Computed values

Sc2Cu2Al2InSn in Cmmm / r2SCAN / density: 5.891 g/cm3 / average distance from each atom to its closest neighbor: 2.895 Å / average bond length from Sn to its 12 closest atoms: 2.949 Å / average bond length from In to its 12 closest atoms: 2.910 Å
Y2I3 in C2/m / vdW-DF3-opt2 / density: 5.21 g/cm3 / E_hull (compound itself excluded from the hull): 33 meV/atom
CoNi15Al4 in P4/mmm / r2SCAN / density: 7.98 g/cm3
PtIn2Se5 in C2/c / r²SCAN+rVV10 / density: 6.92 g/cm3 / E_hull (compound itself excluded from the hull): 34 meV/atom / cohesive energy per atom: 3.67 eV/atom